First-principles data

C15 NbCo2 was studied in PBE, where its a equals 6.727 Å. As measured, NbCo2 (Fd-3m) has a = 6.777 Å (MgCu2 type). Within r2SCAN with spin–orbit coupling, ZnO (P6_3mc) (remark: The undoped crystal's own electrons and holes change the coefficient by 10 μV/K or more up to 10¹⁸ per cm³ at 900 K, and the second set's often at heavier doping and lower temperature too. Those values hang on the gap, and on giving electrons and holes the same relaxation time. r2SCAN usually makes a gap too narrow) is found to have a 600 K intrinsic carrier concentration of 8.4e+14 cm^-3 and a 900 K intrinsic carrier concentration of 6.6e+16 cm^-3.